With r2SCAN + spin-orbit coupling, we obtain for n-type carriers in triclinic Zn(AsF₆)₂ (P1̄) a Seebeck coefficient at 900 K (doping 1e+18 per cm³) of -605 μV/K, a Seebeck coefficient at 900 K (doping 1e+19 per cm³) of -408 μV/K, a Seebeck coefficient at 900 K (doping 1e+20 per cm³) of -217 μV/K and a Seebeck coefficient at 900 K (doping 1e+21 per cm³) of -68 μV/K.